Computed values

monoclinic In3GaAs2Sb2 (Cm); PET-OMat-S (machine-learned potential); volume of the unit cell 501.9 Å³; number of formula units Z 2
monoclinic BaH4O2BrCl (Cm); HSE06 hybrid DFT; volume of the unit cell 418.4 Å³; number of formula units Z 2
ZnSnS2 (P-6m2); DFT-LDA; volume of the unit cell (Z = 2) 204.8 Å³
tetragonal HfSiSe (P4/nmm); r²SCAN+rVV10; volume of the unit cell 108.7 Å³; number of formula units Z 2
tetragonal Pd2SBr2 (I4_1/amd); r²SCAN+rVV10; volume of the unit cell (Z = 4) 572.4 Å³
magnetite (Fe3O4) (Fd-3m); vdW-DF3-opt2; volume of the unit cell (Z = 8) 574.6 Å³
triclinic CuGaGeSiAs2P2 (P1); HSE06 hybrid DFT; volume of the unit cell (Z = 1) 162.2 Å³
tetragonal TiWAgCu2 (I4mm); rev-vdW-DF2; volume of the unit cell (Z = 2) 146.4 Å³; volume per atom 14.64 Å³
rhombohedral Cd2P2Se6 (R-3); r²SCAN+rVV10; volume of the unit cell (hexagonal axes, 30 atoms) 744.3 Å³; volume per atom 24.81 Å³
rhombohedral GaSiSe3 (R-3); r²SCAN+rVV10; volume of the unit cell (hexagonal axes, Z = 6) 687.6 Å³
TaMo4C (P4/nmm); r2SCAN meta-GGA; volume of the unit cell 1022 Å³; number of formula units Z 12; volume per atom 14.19 Å³
A15 Mo3Sn (Pm-3n); HSE06 hybrid DFT; volume of the unit cell 130.1 Å³; number of atoms in the cell 8
TaTi5C3 (P31m); DFT (PBEsol); volume of the unit cell 116.5 Å³; number of atoms in the cell 9
cubic ordered Zr0.25Ti0.75N (Pm-3m); r2SCAN meta-GGA; volume of the unit cell 81.95 Å³; number of atoms in the cell 8
rhombohedral Ce3VO6 (R-3); r²SCAN+U; volume of the unit cell (hexagonal axes, 60 atoms) 906.0 Å³
triclinic In12C2P3N (P1); DFT (PBEsol); volume of the unit cell (Z = 1) 361.9 Å³
cubic AlIn3P4 (P-43m); DFT (PBEsol); volume of the unit cell 192.2 Å³; number of formula units Z 1
monoclinic CdZn2Te3 (Cc); r2SCAN meta-GGA; volume of the unit cell 735.1 Å³; number of atoms in the cell 24
rhombohedral NaZn4As3 (R-3m); r2SCAN meta-GGA; volume of the unit cell (hexagonal axes) 484.3 Å³; number of formula units Z 3
tetragonal NbPt2 (I4/mmm); DFT (PBEsol); volume of the unit cell (Z = 2) 95.67 Å³; volume per atom 15.94 Å³
CuTaS3 (Pnma); SevenNet-0 (machine-learned potential); volume of the unit cell (Z = 4) 404.1 Å³
tetragonal MgTiGa2 (P4/mmm); AM05; volume of the unit cell (Z = 1) 63.74 Å³
Mo2CoNi2Si4 (Imm2); DFT (PBEsol); volume of the unit cell (Z = 2) 246.8 Å³
tetragonal Cu12In3Sn (P4/mmm); HSE06 hybrid DFT; volume of the unit cell 229.3 Å³; number of atoms in the cell 16